First-principles data

Calculations on AgBC (No. 194) with BLYP (remark: doubtful: it relaxed to a cell whose proportions differ from the given one's by over 8%) yield a cell volume of 69.22 Å³, a number of atoms in the cell of 6 and a volume per atom of 11.54 Å³.
With r²SCAN+U+rVV10, we obtain for NaMn₂O₃(OH) (No. 2) a cell volume V of 168.5 Å³ and a number of atoms in the cell of 16.
With r²SCAN+rVV10, we obtain for Sr₂PbO₃ (No. 44) a volume of the conventional unit cell (Z = 2) of 206.5 Å³ and a volume per atom of 17.21 Å³.
Calculations on NaBiS₂ (sodium bismuth sulfide) (No. 123) with PET-OMAD-S (machine-learned potential) yield a volume of the conventional unit cell (Z = 1) of 89.22 Å³.
Calculations on CrOsO₄ (No. 65) with r²SCAN+U yield a unit cell volume (12 atoms) of 123.7 Å³.
With r2SCAN, we obtain for La2PtGe (P21/m) a conventional cell volume of 214.1 Å³ and a number of formula units Z of 2.
With PBEsol, we obtain for La₃Au (No. 194) a cell volume of 225.7 Å³ and a number of atoms in the cell of 8.
Calculations on hcp copper with r2SCAN yield a unit-cell volume (2 atoms) of 22.91 Å³ and a volume per atom of 11.46 Å³.
With PBEsol, we obtain for RuGe₂ (No. 225) a volume of the unit cell (Z = 4) of 201.2 Å³.
Calculations on In₂GaAlSb₃As (No. 1) with r2SCAN yield a unit-cell volume (8 atoms) of 241.9 Å³.
Calculations on PdF₄ (palladium tetrafluoride) (No. 88) with r2SCAN yield a cell volume (Z = 8) of 493.6 Å³.
With MACE-MPA-0 (machine-learned potential), we obtain for YIn₃N₄ (No. 65) a unit-cell volume (16 atoms) of 215.7 Å³.
Calculations on half-Heusler LiCdP with AM05 yield a unit-cell volume (Z = 4) of 220.6 Å³.
With LDA, we obtain for NaYAsBr (No. 160) a unit-cell volume (hexagonal axes) of 303.5 Å³ and a number of atoms in the cell of 12.
With HSE06, we obtain for GaInNAs (Pmn21) a unit cell volume of 149.7 Å³ and a number of formula units Z of 2.
With HSE06, we obtain for Co₅Ga₄Al (No. 123) a conventional cell volume of 113.7 Å³ and a number of formula units Z of 1.